{"formula": "Ti2N2ICl", "sg": "No. 59", "xc": "r²SCAN", "unit cell volume (12 atoms) [Å³]": 233.9}
{"formula": "TbScTe", "sg": "No. 129", "xc": "GGA-PBEsol", "unit cell volume (6 atoms) [Å³]": 145.4, "volume per atom [Å³]": 24.23}
{"formula": "UAs2", "sg": "No. 62", "xc": "r²SCAN", "unit cell volume [Å³]": 265.6, "number of formula units Z": 4}
{"formula": "MnRhGeO6", "sg": "No. 102", "xc": "r2SCAN+U", "unit cell volume (18 atoms) [Å³]": 174.4}
{"formula": "Pt3CoSi4", "sg": "No. 6", "xc": "LDA", "unit cell volume (8 atoms) [Å³]": 110.3}
{"formula": "Hg2STe", "sg": "No. 156", "xc": "PBE+D3", "unit cell volume [Å³]": 122.9, "number of atoms in the cell": 4, "volume per atom [Å³]": 30.73}
{"formula": "Nb3Mo2CrC2N4", "sg": "Cm", "xc": "r2SCAN+rVV10", "unit cell volume (Z = 2) [Å³]": 246.3, "volume per atom [Å³]": 10.26}
{"formula": "RuNiSi2", "sg": "No. 123", "xc": "GGA-PBEsol", "unit cell volume (4 atoms) [Å³]": 46.74}
{"formula": "SrSnGe", "sg": "No. 156", "xc": "r²SCAN", "unit cell volume (3 atoms) [Å³]": 87.84}
{"formula": "CsSnBr2Cl", "sg": "No. 123", "xc": "GGA-PBEsol", "unit cell volume (5 atoms) [Å³]": 184.5}
{"formula": "MnFePtNi5", "sg": "No. 74", "xc": "PET-OMat-S (machine-learned potential)", "unit cell volume (Z = 4) [Å³]": 379.7}
{"formula": "YNiBeB", "sg": "No. 63", "xc": "r²SCAN", "unit cell volume (16 atoms) [Å³]": 203.7}